Simulation summary

MgNi (space group Pm-3m) | DFT (r2SCAN) | volume of the unit cell: 27.42 Å³ | number of formula units Z: 1
GeMoP3Ta3 (space group Amm2, orthorhombic) | DFT (r2SCAN) | volume of the unit cell: 253.6 Å³ | number of formula units Z: 2 | volume per atom: 15.85 Å³
NpO6RhY (space group P-31c, trigonal) | r2SCAN+U | volume of the unit cell: 239.2 Å³ | number of atoms in the cell: 18
C4H6S (space group C2/c) | r2SCAN+D3(BJ) (remark: doubtful: two programs disagree under rVV10) | volume of the unit cell (Z = 12): 1361 Å³
CdZnSe2 (space group Pmc21) | Stillinger-Weber (force field) | volume of the unit cell: 200.9 Å³ | number of formula units Z: 2
AlIn3P4 (space group I-42m, tetragonal) | DFT (r2SCAN) | volume of the unit cell (16 atoms): 388.7 Å³
CTi6 (space group Cmmm, orthorhombic) | HSE12 | volume of the unit cell: 216.0 Å³ | number of atoms in the cell: 14 | volume per atom: 15.43 Å³
Cl6Fe2H (space group P-1, triclinic) | r2SCAN+U+rVV10 | volume of the unit cell: 435.4 Å³ | number of formula units Z: 2
Fe2Hf4PdPtSb4 (space group I-4, tetragonal) | DFT-LDA | volume of the unit cell (24 atoms): 458.1 Å³
MnO3V (space group R3c, rhombohedral) | DFT (r2SCAN) (remark: doubtful: it relaxed to a cell whose proportions differ from the given one's by over 8%) | volume of the unit cell (hexagonal axes): 300.1 Å³ | number of atoms in the cell: 30
Mg2S3SeZn2 (space group P3m1, trigonal) | DFT-LDA | volume of the unit cell: 167.3 Å³ | number of atoms in the cell: 8 | volume per atom: 20.91 Å³
BiHf2 (space group P6_3/mmc, hexagonal) | DFT (PBEsol) | volume of the unit cell: 139.7 Å³ | number of atoms in the cell: 6
PdRh3 (space group P-6m2, hexagonal) | PET-OMat-S (machine-learned potential) | volume of the unit cell (Z = 1): 57.61 Å³
Bi2CsPb2Rb (space group Imm2, orthorhombic) | r2SCAN+rVV10 | volume of the unit cell: 484.8 Å³ | number of formula units Z: 2 | volume per atom: 40.40 Å³
Al2N5Sc2Y (space group C2/m, monoclinic) | DFT (PBEsol) | volume of the unit cell (40 atoms): 430.2 Å³
Ni3Ge (space group I4/mmm) | DFT (PBEsol) | volume of the unit cell (8 atoms): 87.72 Å³
AsFe2PSe6 (space group Cm, monoclinic) | rev-vdW-DF2 | volume of the unit cell (20 atoms): 411.7 Å³ | volume per atom: 20.58 Å³
KTi(HPO4)(PO4) (space group Pc) | r2SCAN+U | volume of the unit cell: 350.2 Å³ | number of formula units Z: 2 | volume per atom: 13.47 Å³
IrO47Zr24 (space group P1, triclinic) | DFT (r2SCAN) | volume of the unit cell (72 atoms): 869.8 Å³ | volume per atom: 12.08 Å³
Y3As4 (space group I-43d) | DFT (r2SCAN) | volume of the unit cell (28 atoms): 639.0 Å³
BiCa (space group P6_3/mmc, hexagonal) | DFT (PBEsol) | volume of the unit cell (Z = 2): 134.9 Å³ | volume per atom: 33.72 Å³
Re3S4Te4Zr (space group R3m, rhombohedral) | MACE-MPA-0 (machine-learned potential) | volume of the unit cell (hexagonal axes, 36 atoms): 835.6 Å³
C14H14Br2NbO4 (space group C2/c, monoclinic) | r2SCAN+rVV10 | volume of the unit cell: 1470 Å³ | number of atoms in the cell: 140
RbAg4Br5 (space group I-4) | r2SCAN+rVV10 | volume of the unit cell (20 atoms): 607.8 Å³ | volume per atom: 30.39 Å³
PbF3 (space group R-3) | r2SCAN+rVV10 | volume of the unit cell (hexagonal axes): 406.6 Å³ | number of atoms in the cell: 24
NTc (space group P6_3/mmc, hexagonal) | DFT (PBE) | volume of the unit cell: 38.67 Å³ | number of formula units Z: 2 | volume per atom: 9.667 Å³
zinc-blende BP | DFT (r2SCAN) | volume of the unit cell (8 atoms): 93.08 Å³ | volume per atom: 11.64 Å³
NbO6Pb2Zr (space group Fm-3m, cubic) | PET-OMAD-S (machine-learned potential) | volume of the unit cell: 547.7 Å³ | number of atoms in the cell: 40
Ta3MoW2Al2 (space group I4mm) | MACE-MPA-0 (machine-learned potential) | volume of the unit cell: 261.4 Å³ | number of formula units Z: 2
1T-PdS2 (space group P-3m1) | r2SCAN+D3(BJ) | volume of the unit cell: 52.17 Å³ | number of formula units Z: 1
Ni3Sb (space group Pm-3m, cubic) | SevenNet-0 (machine-learned potential) | volume of the unit cell: 51.64 Å³ | number of atoms in the cell: 4 | volume per atom: 12.91 Å³
B20 GeRu | hybrid DFT (HSE06) | volume of the unit cell: 112.5 Å³ | number of atoms in the cell: 8